First-principles data

Crystal	Space group	Functional	Result
PdSO$_{3}$ (palladium sulfite)	P2$_{1}$/m	r2SCAN+rVV10	mean on site force constant (Pd) 299 N/m; mean on site force constant (S) 891 N/m; mean on site force constant (O) 333 N/m
intermetallic BaCaZnBi$_{2}$	Cmc2$_{1}$	r2SCAN+rVV10	mean on site force constant (Ba) 51 N/m; mean on site force constant (Ca) 65 N/m; mean on site force constant (Zn) 54 N/m; mean on site force constant (Bi) 81 N/m
Cu$_{2}$ScInO$_{4}$ (copper scandium indium oxide)	P$\bar{3}$m1	r²SCAN	mean on site force constant (Cu) 173 N/m; mean on site force constant (Sc) 218 N/m; mean on site force constant (In) 280 N/m; mean on site force constant (O) 217 N/m
LaScS$_{3}$ (lanthanum scandium sulfide)	Pnma	r²SCAN	mean on site force constant (La) 106 N/m; mean on site force constant (Sc) 139 N/m; mean on site force constant (S) 104 N/m
F$_{2}$MnO	P2$_{1}$/c	r2SCAN+U	mean on site force constant (Mn) 192 N/m; mean on site force constant (O) 324 N/m; mean on site force constant (F) 90 N/m
Rh2P	Fm-3m	r²SCAN	mean on site force constant (Rh) 233 N/m; mean on site force constant (P) 194 N/m
BaIn$_{2}$Se$_{2}$Te$_{2}$	Cccm	r2SCAN+rVV10	mean on site force constant (Ba) 54 N/m; mean on site force constant (In) 127 N/m; mean on site force constant (Te) 92 N/m; mean on site force constant (Se) 91 N/m
K$_{2}$Li$_{3}$FeO$_{4}$ (potassium lithium iron oxide)	P2$_{1}$/c	r2SCAN+U	mean on site force constant (K) 50 N/m; mean on site force constant (Li) 83 N/m; mean on site force constant (Fe) 362 N/m; mean on site force constant (O) 156 N/m
BaMn(PO4)2	P-3	r2SCAN+U	mean on site force constant (Ba) 73 N/m; mean on site force constant (Mn) 494 N/m; mean on site force constant (P) 955 N/m; mean on site force constant (O) 341 N/m
Ag$_{6}$RhF$_{12}$ (silver rhodium fluoride)	R$\bar{3}$	r²SCAN	mean on site force constant (Ag) 106 N/m; mean on site force constant (Rh) 647 N/m; mean on site force constant (F) 85 N/m
10H-zinc sulfide	-	r²SCAN	mean on site force constant (Zn) 112 N/m; mean on site force constant (S) 158 N/m
BaCu$_{2}$V$_{2}$O$_{8}$ (barium copper vanadium oxide)	I$\bar{4}$2d	r²SCAN	mean on site force constant (Ba) 89 N/m; mean on site force constant (Cu) 202 N/m; mean on site force constant (V) 754 N/m; mean on site force constant (O) 231 N/m
CuSeO$_{4}$·H$_{2}$O	P$\bar{1}$	r²SCAN	mean on site force constant (Cu) 206 N/m; mean on site force constant (H) 256 N/m; mean on site force constant (Se) 901 N/m; mean on site force constant (O) 325 N/m
V$_{2}$(SO$_{4}$)$_{3}$ (vanadium(III) sulfate)	C2/c	r2SCAN+U	mean on site force constant (V) 302 N/m; mean on site force constant (S) 1213 N/m; mean on site force constant (O) 378 N/m
Li2FeSiO4	P21/c	r2SCAN+U	mean on site force constant (Li) 82 N/m; mean on site force constant (Fe) 180 N/m; mean on site force constant (Si) 723 N/m; mean on site force constant (O) 283 N/m
B$_{4}$Mn$_{3}$O$_{12}$Y	R3	r2SCAN+U	mean on site force constant (Y) 198 N/m; mean on site force constant (Mn) 308 N/m; mean on site force constant (B) 604 N/m; mean on site force constant (O) 331 N/m
V$_{3}$AlC (vanadium aluminum carbide)	Cmcm	r²SCAN	mean on site force constant (V) 222 N/m; mean on site force constant (Al) 178 N/m; mean on site force constant (C) 293 N/m
LiBeSb (lithium beryllium antimonide)	P6$_{3}$mc	r²SCAN	mean on site force constant (Li) 31 N/m; mean on site force constant (Be) 92 N/m; mean on site force constant (Sb) 130 N/m
LiN$_{3}$Si$_{2}$	Cmc2$_{1}$	r²SCAN	mean on site force constant (Li) 64 N/m; mean on site force constant (Si) 583 N/m; mean on site force constant (N) 424 N/m
HfTiO4	P-1	r²SCAN	mean on site force constant (Hf) 348 N/m; mean on site force constant (Ti) 372 N/m; mean on site force constant (O) 229 N/m
C$_{14}$H$_{14}$MnN$_{2}$O$_{5}$S$_{2}$	C2/c	r2SCAN+rVV10	mean on site force constant (N) 615 N/m; mean on site force constant (H) 233 N/m; mean on site force constant (Mn) 132 N/m; mean on site force constant (C) 779 N/m; mean on site force constant (O) 439 N/m; mean on site force constant (S) 305 N/m
Cd$_{3}$S$_{2}$Te	Fdd2	r2SCAN+rVV10	mean on site force constant (Cd) 89 N/m; mean on site force constant (Te) 116 N/m; mean on site force constant (S) 120 N/m
Sc2Co3Si	P63/mmc	r²SCAN	mean on site force constant (Sc) 118 N/m; mean on site force constant (Co) 141 N/m; mean on site force constant (Si) 142 N/m
P$_{2}$S$_{6}$Tl$_{2}$	Immm	r²SCAN	mean on site force constant (Tl) 16 N/m; mean on site force constant (P) 370 N/m; mean on site force constant (S) 150 N/m
BaAuO$_{2}$ (barium gold oxide)	C2/m	r²SCAN	mean on site force constant (Ba) 85 N/m; mean on site force constant (Au) 295 N/m; mean on site force constant (O) 155 N/m
B1 indium nitride	-	r²SCAN	mean on site force constant (In) 187 N/m; mean on site force constant (N) 144 N/m
Ba4In2Se2S5	P4/mbm	r2SCAN+rVV10	mean on site force constant (Ba) 69 N/m; mean on site force constant (In) 163 N/m; mean on site force constant (Se) 89 N/m; mean on site force constant (S) 94 N/m
Na$_{2}$CdCl$_{4}$ (sodium cadmium chloride)	Pbam	r²SCAN	mean on site force constant (Na) 28 N/m; mean on site force constant (Cd) 90 N/m; mean on site force constant (Cl) 54 N/m
intermetallic Y$_{4}$IrIn	F$\bar{4}$3m	r²SCAN	mean on site force constant (Y) 89 N/m; mean on site force constant (Ir) 103 N/m; mean on site force constant (In) 67 N/m
Ga$_{2}$AlCrSe$_{6}$ (gallium aluminum chromium selenide)	C2/c	r²SCAN	mean on site force constant (Ga) 149 N/m; mean on site force constant (Al) 107 N/m; mean on site force constant (Cr) 156 N/m; mean on site force constant (Se) 130 N/m
CuInF$_{5}$ (copper indium fluoride)	C2/c	r²SCAN	mean on site force constant (Cu) 243 N/m; mean on site force constant (In) 306 N/m; mean on site force constant (F) 124 N/m
Sr$_{2}$PtTiO$_{6}$ (strontium platinum titanium oxide)	P2$_{1}$/c	r²SCAN	mean on site force constant (Sr) 107 N/m; mean on site force constant (Pt) 657 N/m; mean on site force constant (Ti) 297 N/m; mean on site force constant (O) 199 N/m